DFT results

crystal & space group & system & theory & remark & result \\
\hline
BaSiN$_2$ & Cmce & hydrogen interstitial & DFT-HSE06 & - & transition level above valence band (+1/-1) 2.56 eV; transition level below conduction band (+1/-1) 1.56 eV \\
Na2AuSb & Cmcm & Mg on Na's site & DD-RSH-CAM & further charges may be stable & transition level above valence band (+1/0) 0.80 eV; transition level below conduction band (+1/0) 0.00 eV \\
ordered InAs$_{0.875}$P$_{0.125}$ & F-43m & magnesium incorporated on the indium sublattice, site 16e at 0.62 0.62 0.62 & r2SCAN+rVV10 with HSE06 band edges & - & transition level above valence band (0/-1) 0.03 eV; transition level below conduction band (0/-1) 0.51 eV \\
δ-GeS$_2$ & - & hydrogen interstitial & r2SCAN+rVV10 with HSE06 band edges & - & transition level above valence band (+1/-1) 2.28 eV; transition level below conduction band (+1/-1) 1.08 eV \\
CdSiAsP & I2$_1$2$_1$2$_1$ & phosphorus vacancy defect & DD-RSH-CAM & further charges may be stable & transition level above valence band (-1/-2) 1.70 eV; transition level below conduction band (-1/-2) 0.15 eV \\
ordered In$_{0.75}$Al$_{0.25}$P & P-43m & indium vacancy defect & DFT-HSE06 & - & transition level above valence band (+3/+1) 0.49 eV; transition level below conduction band (+3/+1) 1.51 eV \\
Sr(OH)$_2$ & Pnma & strontium vacancy defect & DFT-HSE06 & - & transition level above valence band (0/-2) 2.26 eV; transition level below conduction band (0/-2) 3.66 eV \\
TiGeO$_4$ & P2$_1$/c & germanium vacancy defect & DFT-HSE06 & - & transition level above valence band (-1/-4) 1.06 eV; transition level below conduction band (-1/-4) 2.16 eV \\
chalcostibite CuSbS$_2$ & Pnma & antimony antisite on the copper site & r2SCAN+rVV10 with HSE06 band edges & further charges may be stable & transition level above valence band (+2/0) 1.02 eV; transition level below conduction band (+2/0) 0.60 eV \\
C & Fd-3m & interstitial Cr & DFT-HSE06 & - & transition level above valence band (+2/+1) 0.37 eV; transition level below conduction band (+2/+1) 4.94 eV; transition level above valence band (+1/0) 1.33 eV; transition level below conduction band (+1/0) 3.98 eV; transition level above valence band (0/-1) 3.81 eV; transition level below conduction band (0/-1) 1.50 eV \\
cubic perovskite CsCaF$_3$ & Pm-3m & fluorine interstitial & DFT-HSE06 & - & transition level above valence band (+1/0) 0.27 eV; transition level below conduction band (+1/0) 8.97 eV; transition level above valence band (0/-1) 2.65 eV; transition level below conduction band (0/-1) 6.59 eV \\
beta-Si$_3$N$_4$ & - & aluminum-hydrogen pair (Al$_{\mathrm{Si}}$–H$_{\mathrm{i}}$) & DFT-HSE06 & - & transition level above valence band (0/-2) 4.02 eV; transition level below conduction band (0/-2) 1.76 eV \\
Cu$_2$MgSiS$_4$ & I-42m & silicon antisite on the magnesium site & r2SCAN with HSE06 band edges & - & transition level above valence band (-1/-2) 2.60 eV; transition level below conduction band (-1/-2) 0.38 eV \\
ordered Hf$_{0.5}$Zr$_{0.5}$O$_2$ & Pc & tantalum-yttrium pair (Ta$_{\mathrm{Hf}}$–Y$_{\mathrm{Hf}}$), an ordered alloy & PBE0 & some electrons of Ta_Hf–Y_Hf(-4) may be the host's own; some electrons of Ta_Hf–Y_Hf(-5) may be the host's own; Ta_Hf–Y_Hf(-5) may not be converged & transition level above valence band (-4/-5) 5.91 eV \\
monoclinic ZrO$_2$ & - & antimony incorporated on the zirconium sublattice & r2SCAN with HSE06 band edges & - & transition level above valence band (+1/-1) 3.17 eV; transition level below conduction band (+1/-1) 2.04 eV \\
YZnPO & R-3m & nitrogen incorporated on the oxygen sublattice & r2SCAN with HSE06 band edges & - & transition level above valence band (0/-1) 0.02 eV; transition level below conduction band (0/-1) 2.02 eV \\
glassy La$_{18.18}$Si$_{18.18}$O$_{63.64}$ & - & hafnium incorporated on the lanthanum site, mean over sites & DFT-HSE06 & this method failed its lab check; a learned potential made the glass & transition level above valence band (+1/0) 4.86 eV; transition level below conduction band (+1/0) 0.97 eV; transition level above valence band (0/-1) 4.33 eV; transition level below conduction band (0/-1) 1.50 eV; transition level above valence band (+1/-1) 4.60 eV; transition level below conduction band (+1/-1) 1.24 eV \\
SnBaSi3O9 & No. 188 & substitutional aluminum on the silicon site & r2SCAN with HSE06 band edges & further charges may be stable & transition level above valence band (0/-1) 1.94 eV; transition level below conduction band (0/-1) 3.86 eV \\
Mg2TeSe & P3m1 & interstitial H & DFT-HSE06 & - & transition level above valence band (+1/-1) 1.43 eV; transition level below conduction band (+1/-1) 1.23 eV \\
AuAlSe$_2$ & Ibam & arsenic incorporated on the selenium sublattice & r2SCAN+rVV10 with HSE06 band edges & - & transition level above valence band (0/-1) 0.07 eV; transition level below conduction band (0/-1) 1.97 eV \\
low quartz (SiO$_2$) & - & aluminum-gallium pair (Al$_{\mathrm{Si}}$–Ga$_{\mathrm{Si}}$) & DFT-HSE06 & the host may rearrange around Al_Si–Ga_Si(+1) & transition level above valence band (+1/0) 0.35 eV; transition level below conduction band (+1/0) 7.44 eV \\
4H-SiC & P63mc & S on C's site next to interstitial O & DFT-r2SCAN & at or just beyond a band edge in HSE06 & transition level above valence band (0/-1) 2.71 eV \\
CaAgBi & P6$_3$mc & calcium antisite on the silver site & DFT-HSE06 & - & transition level above valence band (+1/0) 0.13 eV; transition level below conduction band (+1/0) 0.00 eV \\
ordered TiRhSb$_{0.5}$As$_{0.5}$ & Pm & titanium vacancy defect, site 1b at 0.63 0.5 0.88 & DFT-HSE06 & further charges may be stable & transition level above valence band (-2/-3) 0.50 eV; transition level below conduction band (-2/-3) 1.00 eV; transition level above valence band (-3/-4) 0.53 eV; transition level below conduction band (-3/-4) 0.96 eV \\
monoclinic Cu$_2$SiS$_3$ & - & sulfur vacancy defect, site 4a at 0.37 0.42 0.12 & DFT-HSE06 & further charges may be stable & transition level above valence band (0/-1) 1.78 eV; transition level below conduction band (0/-1) 0.67 eV; transition level above valence band (-1/-2) 1.95 eV; transition level below conduction band (-1/-2) 0.51 eV \\
AuAlTe$_2$ & Ibam & aluminum vacancy defect & DFT-HSE06 & further charges may be stable & transition level above valence band (+1/0) 0.12 eV; transition level below conduction band (+1/0) 1.29 eV; transition level above valence band (0/-1) 0.38 eV; transition level below conduction band (0/-1) 1.02 eV; transition level above valence band (-1/-3) 1.35 eV; transition level below conduction band (-1/-3) 0.06 eV \\
sapphire (Al$_2$O$_3$) & - & titanium incorporated on the aluminum sublattice & DFT-HSE06 & - & transition level above valence band (+1/0) 4.07 eV; transition level below conduction band (+1/0) 4.04 eV; transition level above valence band (0/-1) 6.25 eV; transition level below conduction band (0/-1) 1.86 eV \\
BaCaMgAsP & Cmc2$_1$ & arsenic vacancy defect & r2SCAN+rVV10 with HSE06 band edges & further charges may be stable & transition level above valence band (+2/+1) 0.49 eV; transition level below conduction band (+2/+1) 0.83 eV; transition level above valence band (+1/0) 1.29 eV; transition level below conduction band (+1/0) 0.02 eV \\
V2O5 & Cc & F on O's site, site 4a at 0.39 0.24 0.61 & DD-RSH-CAM & further charges may be stable & transition level above valence band (+1/0) 2.37 eV; transition level below conduction band (+1/0) 1.85 eV \\
InAsS$_4$ & I-4 & molybdenum incorporated on the arsenic sublattice & DFT-HSE06 & - & transition level above valence band (+1/0) 1.27 eV; transition level below conduction band (+1/0) 1.67 eV; transition level above valence band (0/-1) 2.40 eV; transition level below conduction band (0/-1) 0.53 eV \\
ordered ZnSe$_{0.25}$S$_{0.75}$ & P-43m & selenium vacancy defect & r2SCAN with HSE06 band edges & - & transition level above valence band (+2/0) 1.50 eV; transition level below conduction band (+2/0) 1.53 eV; transition level above valence band (0/-1) 2.69 eV; transition level below conduction band (0/-1) 0.34 eV; transition level above valence band (-1/-2) 2.72 eV; transition level below conduction band (-1/-2) 0.31 eV \\
AlVO4 & I-4 & Si on V's site & r2SCAN with HSE06 band edges & further charges may be stable & transition level above valence band (0/-1) 2.44 eV; transition level below conduction band (0/-1) 2.58 eV \\